rev-vdW-DF2 gives 1T-silicon ditelluride a unit cell volume (3 atoms) of 83.02 Å³.

DFT-r2SCAN gives Pu₃K₂O₁₀ [I4/mmm, No. 139] a cell volume V of 451.8 Å³ and a number of formula units Z of 2.

PET-OMat-S (machine-learned potential) gives HfFe₂BaO₆ [R32, No. 155] (remark: not the ground state) a unit cell volume (hexagonal axes) of 374.1 Å³ and a number of atoms in the cell of 30.

DFT-HSE06 predicts that PtSn3O8 [Cmmm] has a cell volume of 280.6 Å³ and a number of atoms in the cell of 24.

DFT-PBEsol predicts that BaY4In5 [P4/mmm] has a unit cell volume (10 atoms) of 273.6 Å³ and a volume per atom of 27.36 Å³.

DFT-r2SCAN gives In₂AlY₆Mg₃ [Immm, No. 71] a volume of the conventional unit cell of 624.9 Å³ and a number of formula units Z of 2.

DFT-r2SCAN gives cubic perovskite BaRuO3 [Pm-3m] a unit cell volume (5 atoms) of 64.70 Å³.

PET-OMat-S (machine-learned potential) predicts that InCaBr₃ [Cmcm, No. 63] has a unit cell volume (20 atoms) of 682.5 Å³ and a volume per atom of 34.12 Å³.

DFT-r2SCAN gives Li₄TeO₅ [I4/m, No. 87] a unit cell volume (Z = 2) of 183.4 Å³.

PET-OMat-S+D3(BJ) (machine-learned potential) gives ordered Hf₀.₅Ti₀.₅O₂ [I4₁md, No. 109] a unit-cell volume (24 atoms) of 276.5 Å³.

SCAN gives Be3P2 [P-421m] a unit cell volume of 126.6 Å³ and a number of formula units Z of 2.

r²SCAN+U gives BaFe3Ti4O12 [Im-3] a cell volume of 433.2 Å³ and a number of atoms in the cell of 40.

PET-OMat-S (machine-learned potential) gives ZnCd₅O₆ [P2/m, No. 10] a cell volume V (Z = 1) of 157.2 Å³.

optB88-vdW predicts that VNb₂TaN₄ [Pmm2, No. 25] has a volume of the unit cell of 84.22 Å³ and a number of formula units Z of 1.

DFT-PBEsol gives TaAlCa₂O₆ [P4/mmm, No. 123] a cell volume V (Z = 1) of 115.3 Å³.

vdW-DF3-opt1 gives indium (In) [I4/mmm, No. 139] a unit cell volume of 52.41 Å³ and a number of atoms in the cell of 2.

r²SCAN+U gives CrNb2O6 [C2/c] a unit-cell volume of 472.0 Å³ and a number of atoms in the cell of 36.

DFT-r2SCAN gives Au₂Nb₃Na [P4/mmm, No. 123] a unit-cell volume (Z = 1) of 115.6 Å³ and a volume per atom of 19.27 Å³.

DFT-r2SCAN predicts that Cm₃TaO₇ [C222₁, No. 20] has a cell volume (44 atoms) of 635.8 Å³ and a volume per atom of 14.45 Å³.

CHGNet 0.3.0 (machine-learned potential) gives L12 Al₃Li a unit cell volume of 65.27 Å³ and a number of atoms in the cell of 4.

r²SCAN+rVV10 predicts that RaZn3O4 [P3121] has a unit cell volume (Z = 3) of 339.1 Å³.

r²SCAN+U predicts that Co₂Cs₂O₅ [C2/m, No. 12] has a unit cell volume (18 atoms) of 308.2 Å³.

DFT-PBEsol predicts that RhHf₅ [C2/m, No. 12] has a conventional cell volume of 236.9 Å³ and a number of formula units Z of 2.

DFT-r2SCAN predicts that L10 GaTi [P4/mmm, No. 123] has a unit cell volume of 30.86 Å³ and a number of atoms in the cell of 2.

PET-MAD-S 1.6 (machine-learned potential) predicts that CaAsPN₄ [Cc, No. 9] has a cell volume (Z = 4) of 354.1 Å³ and a volume per atom of 12.64 Å³.

PBE+D3(BJ) predicts that Ga₃PAs₂ [I4̄m2, No. 119] has a unit cell volume (12 atoms) of 267.5 Å³.

r²SCAN+U predicts that FeMnO₃ [Ibca, No. 73] has a volume of the conventional unit cell of 843.2 Å³ and a number of formula units Z of 16.

DFT-PBEsol gives InAu₅Pd₆ [Immm, No. 71] a unit cell volume of 382.0 Å³ and a number of atoms in the cell of 24.

DFT-PBEsol gives MnDySb₂ [P4/nmm, No. 129] a volume of the unit cell of 179.8 Å³ and a number of formula units Z of 2.

r²SCAN+D3(BJ) gives C5H3Cl2HgI2N [C2/c] a unit cell volume of 2179 Å³ and a number of atoms in the cell of 112.

DFT-r2SCAN predicts that RbPdH3 [I4/mcm] has a volume of the conventional unit cell of 286.4 Å³ and a number of formula units Z of 4.

r²SCAN+D3(BJ) predicts that Hf₃S₅Se [Cm, No. 8] has a volume of the unit cell of 412.0 Å³ and a number of formula units Z of 2.